compound, space group, method, result
Tb2FeSi2, #12, r2SCAN, elastic constant (C46) 3.5 GPa
Y6Sn2TeSe3, #12, r2SCAN+rVV10, elastic constant (C44) 68.9 GPa; elastic constant (C55) 33.7 GPa; elastic constant (C66) 32.9 GPa; elastic constant (C15) 17.1 GPa; elastic constant (C25) -10.0 GPa; elastic constant (C35) -7.9 GPa